InAl4Sb5 (I-4m2, tetragonal) (-2.4% biaxial (001) strain at constant perpendicular cell length) was studied in DFT (r2SCAN), where its static dielectric constant equals 11.9.